DFT results

With r2SCAN, we obtain for monoclinic F5 Lu1 Ni1 (#15) an average nearest-neighbor distance at the 6-coordinate Ni site of 1.991 Å.